According to r²SCAN, MgScW3N6 [P-31m] has an average volume per atom of 10.7 Å3/atom.
At the r²SCAN+rVV10 level, trigonal CdF2 (cadmium fluoride) [#164] shows a ρ of 5.99 g/cc, an energy above the lowest-energy combination of other phases of 140 meV per atom and a cohesive energy of 3.42 eV/atom. Measurements on CdF2 (Fm-3m) find a density of 6.33 g/cm³ (298 K) and a cohesive energy of 3.322 eV per atom.
At the r²SCAN level, rhombohedral Nb3TaYN5 [#166] shows a ρ of 9.12 g/cc, an energy above the lowest-energy combination of other phases of 54 meV per atom, a cohesive energy of 6.94 eV/atom and an electronic DOS g(E_F) of 0.08 per eV per atom.
According to r²SCAN, the cubic AlCuPt2 (111) surface [#225] has a surface energy of 1.76 J/m².
At the a calculation of effective masses (r²SCAN on HSE06's structure, without spin-orbit coupling) level, Cu3PS4 [Pmn21] shows a hole effective mass in the lightest direction of 0.78 mₑ, a highest hole effective mass in any crystal direction of 1.54 mₑ, a splitting between the top two valence bands at the VBM of 0.42 eV, a smallest vertical gap to the next band up among states near the conduction band edge of 0.00 eV, a smallest separation ΔE_min to the next band for near-edge hole states of 0.00 eV and a direction-averaged effective mass of electrons or holes, whichever is heavier (r2SCAN) of 1.10 mₑ.
According to PBEsol, trigonal Cu2GeS4 [#164] has an average volume per atom of 17.6 Å3/atom.
According to r²SCAN+rVV10, rhombohedral La2PSe [#166] has a magnetization M of 0.00 Bohr magnetons per atom.
According to r²SCAN, rhombohedral HgPbO2 [#166] has a ρ of 8.82 g/cc and a cohesive energy of 2.99 eV/atom.
According to r²SCAN, LiMn2RhN [P4/mmm] has a magnetization M of 0.00 Bohr magnetons per atom.
At the HSE06 level, monoclinic BiYBr6 [#12] shows a theoretical energy gap of 3.72 eV.
According to r²SCAN, hexagonal NbTiN2 [#187] has an average volume per atom of 10.3 Å3/atom.
At the rev-vdW-DF2 level, rhombohedral PbLi3F6 [#146] shows a largest local moment of 0.06 Bohr magnetons, a saturation magnetization of 0.04 T and an absolute DOS spin polarization at E_F of 26 %.